First-principles data

We ran PET-OMat-S (machine-learned potential) on Sn6AsP5 (space group Cm) (remark: doubtful: it includes the strain energy of another functional's geometry) and found that its enthalpy of mixing ΔH_mix from the C2/m end members SnP and SnAs is 0.749 meV atom⁻¹.